First-principles data

Formula & lab value & Functional & Aggregate shear modulus [GPa] & Effective isotropic Young modulus Y [GPa] & ν$_{iso}$ & Elastic stiffness constant C$_{11}$ [GPa] & Elastic stiffness constant C$_{12}$ [GPa] & Elastic stiffness constant C$_{13}$ [GPa] \\
\hline
β-dimolybdenum nitride & Mo2N (fcc, Fm-3m): Young's modulus 401 GPa (film, nanoindentation) & optB88-vdW & 88.9 & 243 & 0.365 & 541 & 143 & 239 \\
half-Heusler CoZrSb & Young's modulus 207 GPa (half-Heusler, polycrystal, spark plasma sintered, PEM) & RPBE & 74.9 & 188 & 0.254 & 252 & 65.3 & 65.3 \\